La2SiO7C (#2) / r2SCAN / isochoric heat capacity (50 K): 34 J/(mol K) / isochoric heat capacity (100 K): 88 J/(mol K) / isochoric heat capacity (200 K): 151 J/(mol K) / isochoric heat capacity (298 K): 186 J/(mol K) / isochoric heat capacity (600 K): 238 J/(mol K) / isochoric heat capacity (1000 K): 258 J/(mol K)
VCrSrO5 (#15) / r2SCAN+U / isochoric heat capacity (50 K): 21.6 J/(mol K) / isochoric heat capacity (100 K): 62.4 J/(mol K) / isochoric heat capacity (200 K): 119.2 J/(mol K) / isochoric heat capacity (298 K): 148.8 J/(mol K) / isochoric heat capacity (600 K): 182.4 J/(mol K) / isochoric heat capacity (1000 K): 192.8 J/(mol K)
TiTaO4 (I41md) / r2SCAN+U / isochoric heat capacity (50 K): 14.4 J/(mol K) / isochoric heat capacity (100 K): 42.0 J/(mol K) / isochoric heat capacity (200 K): 88.2 J/(mol K) / isochoric heat capacity (298 K): 112.8 J/(mol K) / isochoric heat capacity (600 K): 138.0 J/(mol K) / isochoric heat capacity (1000 K): 145.2 J/(mol K)
V2Mg2SrO8 (#110) / r2SCAN / isochoric heat capacity (50 K): 34 J/(mol K) / isochoric heat capacity (100 K): 96 J/(mol K) / isochoric heat capacity (200 K): 188 J/(mol K) / isochoric heat capacity (298 K): 237 J/(mol K) / isochoric heat capacity (600 K): 294 J/(mol K) / isochoric heat capacity (1000 K): 312 J/(mol K)
ordered Ba0.5Ca0.5TiO3 (#38) / r2SCAN / isochoric heat capacity (50 K): 14.5 J/(mol K) / isochoric heat capacity (100 K): 42.0 J/(mol K) / isochoric heat capacity (200 K): 79.5 J/(mol K) / isochoric heat capacity (298 K): 98.0 J/(mol K) / isochoric heat capacity (600 K): 116.5 J/(mol K) / isochoric heat capacity (1000 K): 121.5 J/(mol K)
NbLi5O5 (#15) / r2SCAN / isochoric heat capacity (50 K): 15 J/(mol K) / isochoric heat capacity (100 K): 60 J/(mol K) / isochoric heat capacity (200 K): 151 J/(mol K) / isochoric heat capacity (298 K): 200 J/(mol K) / isochoric heat capacity (600 K): 252 J/(mol K) / isochoric heat capacity (1000 K): 266 J/(mol K)
Sc5CuS8 (#216) / r2SCAN / isochoric heat capacity (50 K): 63 J/(mol K) / isochoric heat capacity (100 K): 171 J/(mol K) / isochoric heat capacity (200 K): 279 J/(mol K) / isochoric heat capacity (298 K): 314 J/(mol K) / isochoric heat capacity (600 K): 340 J/(mol K) / isochoric heat capacity (1000 K): 346 J/(mol K)
ScGe2 (#63) / r2SCAN / isochoric heat capacity (50 K): 20.1 J/(mol K) / isochoric heat capacity (100 K): 47.7 J/(mol K) / isochoric heat capacity (200 K): 66.0 J/(mol K) / isochoric heat capacity (298 K): 70.5 J/(mol K) / isochoric heat capacity (600 K): 73.8 J/(mol K) / isochoric heat capacity (1000 K): 74.4 J/(mol K)
NdP5 (P21/m) / r2SCAN / isochoric heat capacity (50 K): 27.6 J/(mol K) / isochoric heat capacity (100 K): 64.8 J/(mol K) / isochoric heat capacity (200 K): 108.6 J/(mol K) / isochoric heat capacity (298 K): 127.2 J/(mol K) / isochoric heat capacity (600 K): 143.4 J/(mol K) / isochoric heat capacity (1000 K): 147.6 J/(mol K)
Pt2KS3 (#166) / r2SCAN / isochoric heat capacity (50 K): 42.6 J/(mol K) / isochoric heat capacity (100 K): 79.8 J/(mol K) / isochoric heat capacity (200 K): 120.6 J/(mol K) / isochoric heat capacity (298 K): 135.0 J/(mol K) / isochoric heat capacity (600 K): 145.8 J/(mol K) / isochoric heat capacity (1000 K): 148.2 J/(mol K)
MnNiDy2O6 (#14) / r2SCAN+U / isochoric heat capacity (50 K): 27 J/(mol K) / isochoric heat capacity (100 K): 74 J/(mol K) / isochoric heat capacity (200 K): 151 J/(mol K) / isochoric heat capacity (298 K): 192 J/(mol K) / isochoric heat capacity (600 K): 232 J/(mol K) / isochoric heat capacity (1000 K): 243 J/(mol K)
M'-type TaYO4 / r2SCAN / isochoric heat capacity (50 K): 15.6 J/(mol K) / isochoric heat capacity (100 K): 46.8 J/(mol K) / isochoric heat capacity (200 K): 90.0 J/(mol K) / isochoric heat capacity (298 K): 112.8 J/(mol K) / isochoric heat capacity (600 K): 138.0 J/(mol K) / isochoric heat capacity (1000 K): 145.2 J/(mol K)